Ca3Lu2Rh6Y in Cmmm was studied in r2SCAN, where its cell volume V (24 atoms) equals 464.6 Å³.

Within PET-OMAD-S (machine-learned potential), AlAs3In3Sb in Amm2 is found to have a cell volume V (16 atoms) of 453.9 Å³.